| Formula | Space group | System | Theory | Remark | Result |
|---|---|---|---|---|---|
| Y$_3$Mg$_3$RhCuGa | No. 174 | - | r²SCAN | - | unscreened Drude ħω_p 3.49 eV; minimum unscreened ħω_p over polarizations 2.75 eV; lowest plasmon excitation energy 12.53 eV; localized surface plasmon resonance quality factor −ε$_1$/ε$_2$ at 633 nm 0.19; percentage of solar radiation absorbed by an opaque slab 36 %; VLT (10 nm film) 23 % |
| VPd$_3$ | No. 194 | - | LDA | - | computed E$_{gap}$ 0.00 eV |
| tetragonal BaSrRh2N2 | #115 | - | r²SCAN | - | K$_0$ 103 GPa |
| Sc3Co2Ni7 | R-3m | - | r²SCAN | - | Co magnetic moment 1.75 μB |
| BaLaGaO4 | P212121 | - | r²SCAN | - | phonon cutoff frequency 703 cm^-1; highest long-wavelength LO phonon frequency ω$_{LO}$ 703 cm^-1; average phonon wavenumber 279 cm^-1; Debye temperature θ$_D$ from the average phonon frequency 536 K; maximum phonon gap width Δω$_{max}$ 92 cm^-1; zero-point vibrational energy 51.9 meV/atom |
| RbAuCl4 | C2/c | holes | HSE06 + SOC | The holes are so heavy that they may hop rather than move in bands, which the calculation assumes | Seebeck coefficient at 900 K and a carrier concentration of 1e+18 cm⁻³ 839 μV/K; Seebeck coefficient at 900 K and a carrier concentration of 1e+19 cm⁻³ 641 μV/K; Seebeck coefficient at 900 K and a carrier concentration of 1e+20 cm⁻³ 442 μV/K; Seebeck coefficient at 900 K and a carrier concentration of 1e+21 cm⁻³ 243 μV/K |
| V2SiGe | P21 | - | PET-OMAD-S (machine-learned potential) | - | E$_f$ -0.43 eV/atom |
| In$_5$GaP$_4$Sb$_2$ | No. 21 | +1% strain along [010], no Poisson relaxation | MACE-MPA-0 (machine-learned potential) | - | lowest optical-branch frequency at the BZ center (negative for an imaginary mode) 46.56 cm^-1 |
| beta-CaB$_2$H$_8$ | No. 84 | strontium-for-calcium substitution (SrCa), substituted fraction x = 1/4 | PET-MAD-S 1.6 (machine-learned potential) | - | energy of substitution -0.32 eV |
| SrCu2Te2 | I4/mmm | -2.4% uniaxial strain along [100] | BLYP | without LO-TO splitting | maximum zone-center phonon frequency (no LO-TO splitting) 125 cm^-1 |
| BaIrCuGa | No. 160 | - | r²SCAN | metallic, and in good metals electrons carry most of the heat | B/G ratio 3.08; longitudinal speed of sound 3.51 km s⁻¹; transverse wave speed c$_T$ 1.67 km s⁻¹; mean sound speed 1.88 km s⁻¹; Debye temperature 197 K; amorphous limit of the lattice thermal conductivity 0.47 W/(m·K) |
| hexagonal NH$_4$F | - | - | r2SCAN+rVV10 | - | average electron effective mass 0.64 m₀ |
| PdInNiSn$_2$ | No. 156 | - | HSE06 | - | cell volume per atom 19.4 Å^3/atom |
| Zr$_4$GaPN$_2$ | No. 187 | - | r²SCAN | - | D(E$_F$) 0.30 per eV per atom |
| Im-3m Ta(111) on Cmmm BiTi8O7(010) | - | - | r2SCAN+rVV10 | - | work per unit area to separate the interface into two free surfaces 2.71 J/m^2; minimum atom–atom distance between film and substrate 2.15 angstrom; work function difference (Ta minus BiTi$_8$O$_7$) 0.63 eV |
| Ca$_2$Cr$_2$O$_5$ | No. 46 | evaluated at temperature T = 600 K | r2SCAN+U | - | phonon frequency below which 50% of the heat is carried 71 cm^-1; phonon frequency below which 90% of the heat is carried 396 cm^-1 |
| ordered In$_{0.875}$Al$_{0.125}$P | No. 216 | indium vacancy (VIn), Wyckoff position 4a at (0, 0, 0), chemical potentials most favourable to the defect | r2SCAN+rVV10 with HSE06 band edges | further charges may be stable | charge-state +1 formation energy (E$_F$ at the VB maximum) 1.36 eV; charge-state 0 formation energy (E$_F$ at the VB maximum) 2.74 eV; charge-state -1 formation energy (E$_F$ at the VB maximum) 4.03 eV; charge-state -2 formation energy (E$_F$ at the VB maximum) 5.78 eV; charge-state -3 formation energy (E$_F$ at the VB maximum) 6.23 eV |
| FrKPo4 | P4/mmm | - | r2SCAN+rVV10 | - | real part of the dielectric function at 633 nm -7.8; imaginary permittivity ε″ at 633 nm 0.70 |
| PbSiOSe$_2$ | No. 19 | - | SOGGA | - | computed minimum direct energy gap 1.675 eV |
| InB$_3$P$_2$Sb$_2$ | No. 115 | - | LAK | - | cell volume per atom 18.7 Å^3/atom |
| Hf$_2$NiGe | No. 11 | - | r2SCAN, for the best-conducting or the mean polarisation | above a zero of ε1 at 2.08 eV that is too damped to count | lowest plasmon energy ħω_p (highest-conductivity or averaged polarization) 17.70 eV |
| CaPtO$_3$ (010)/WS$_2$ (0001) | - | - | r2SCAN+rVV10 | - | work per unit area to separate the interface into two free surfaces 0.64 J/m^2; minimum atom–atom distance between film and substrate 2.81 angstrom; interface dipole -2.57 eV |
| SbAsSe$_3$ | No. 62 | tin-for-antimony substitution (SnSb), growth conditions giving the lowest defect formation energy | r2SCAN+rVV10 with HSE06 band edges | further charges may be stable | charge-state 0 formation energy (E$_F$ at the VB maximum) 0.76 eV; charge-state -1 formation energy (E$_F$ at the VB maximum) 0.76 eV |
| Bi$_8$Se$_3$ | No. 166 | - | r2SCAN+D4 | - | cell volume per atom 32.7 Å^3/atom |
| Sc2MgAu4Zn | R-3m | - | r²SCAN | - | real part of the dielectric function at 633 nm -8.2; imaginary permittivity ε″ at 633 nm 5.8 |
| Pb$_3$SI$_3$Br | No. 11 | - | r2SCAN+rVV10 | without LO-TO splitting | maximum zone-center phonon frequency (no LO-TO splitting) 288 cm^-1 |
| Ca$_2$Sn$_3$O$_8$ | No. 186 | - | r²SCAN | - | electron Fröhlich parameter α$_e$ 1.57; electron polaron binding energy 107 meV; effective mass of the electron polaron 0.48 m₀; average LO phonon energy 67 meV |
| MgF$_2$ (110)/ZnPtF$_6$ (11$\bar{2}$0) stack, fit 3 | - | - | r2SCAN+rVV10 with HSE06 band edges | - | valence band step from ZnPtF$_6$ to MgF$_2$ -0.797 eV; conduction band step from ZnPtF$_6$ to MgF$_2$ 4.57 eV |
| Ba$_3$Al$_2$MoO$_9$ | No. 164 | - | PBEsol | - | computed E$_{gap}$ 1.71 eV |
| Cu5As | Cmmm | - | r²SCAN | - | Debye temperature derived from elastic moduli 327.9 K |
| LiTl$_2$TaS$_4$ | No. 5 | - | r2SCAN+rVV10 shifted to the HSE06 gap | - | computed offset of the absorption onset above the band gap 0.29 eV; energy at which direct absorption first reaches 10 per micrometre 3.24 eV; direct-transition absorption coefficient α(589 nm) 0.00 per μm; ideal solar conversion efficiency of a 0.5 micron thick PV cell without phonon-assisted absorption 6.0 % |
| Co2CuGe3 | P21/c | - | r²SCAN | - | net magnetic moment μ 0.13 Bohr magnetons per atom |